Formula & Space group & Theory & Result \\
\hline
Hg2STe & No. 166 & PET-OMat-S (machine-learned potential) & cell volume (hexagonal axes) 304.3 Å³; number of atoms in the cell 12 \\
CdZnTe2 & No. 160 & r2SCAN & conventional cell volume (hexagonal axes) 381.9 Å³; number of formula units Z 3 \\
Sc3SnC2 & No. 194 & r2SCAN & volume of the unit cell 199.7 Å³; number of formula units Z 2; volume per atom 16.64 Å³ \\
Al4Sb2O9 & No. 148 & r2SCAN & cell volume (hexagonal axes) 1138 Å³; number of atoms in the cell 90 \\